First-principles data

Formula	Space group	Method	HSE06 fully quasi-harmonic mean linear CTE at 300 K [10⁻⁶/K]
hexagonal PdTl	P6_3/mmc, hexagonal	fully quasi-harmonic phonons in HSE06 (with r2SCAN's k-mesh correction)	18.4